Simulation summary

Crystal  Space group  Method  Remark  M$_{tot}$ per f.u. [μ_B]
SiTe  R$\bar{3}$m  optB86b-vdW  -  0.00
NaPtB  P2$_{1}$3  r2SCAN meta-GGA  -  0.00
ScMnFeC$_{2}$  I$\bar{4}$m2  r2SCAN meta-GGA  -  2.68
In(SH)S  P3m1  r2SCAN meta-GGA  -  0.00
K$_{5}$AlO$_{4}$  Pca2$_{1}$  r2SCAN meta-GGA  -  0.00
TiFe2P2  P-3m1  r2SCAN meta-GGA  -  0.00
ZrCu$_{2}$  I4/mmm  r2SCAN meta-GGA  -  0.00
K$_{8}$As$_{2}$Te  R$\bar{3}$m  r2SCAN+rVV10  -  0.00
KNi$_{2}$O$_{4}$  R$\bar{3}$m  r2SCAN meta-GGA  the magnetic order is undecided  0.00
SrNb$_{2}$Si$_{4}$O$_{14}$  Pc  r2SCAN meta-GGA  -  0.00
UO3  Cmcm  r2SCAN+rVV10  -  0.00
Ba$_{3}$InIr$_{2}$O$_{9}$  P6$_{3}$/mmc  r2SCAN meta-GGA  -  0.00
Sr$_{2}$OsBiO$_{6}$  R$\bar{3}$  TASK  another spin order may be lower  3.00
V$_{3}$Mo$_{3}$Au$_{2}$  R32  DFT-LDA  another spin order may be lower  1.37
LaPoF  P6$_{3}$/mmc  r2SCAN+rVV10  -  0.00
CuFe$_{2}$O$_{4}$  P4$_{1}$22  r2SCAN meta-GGA  -  1.00